Computed values

Calculations on a random alloy of Gd0.75Dy0.25VO3 in Pnma with r²SCAN+U yield an average magnitude of the local Gd spin moment (atomic spheres, Dy 4f moments excluded) of 6.84 Bohr magnetons and an average magnitude of the local V spin moment (atomic spheres, Dy 4f moments excluded) of 1.50 Bohr magnetons.